DFT (r2SCAN) gives CaZn2Ti2O7 in Imm2 (temp. 300 K) a lattice contribution to the thermal conductivity along a within one grain of size 100 nm of 5.7 W/(m K), a lattice thermal conductivity along the b axis within a single 100 nm grain of 3.1 W/(m K) and a κ_L ∥ c (within one 100 nm grain) of 4.0 W/(m K).

DFT (r2SCAN) predicts that a Lu2MnCo2(013) slab in Immm has a vacuum work function of 3.55 eV.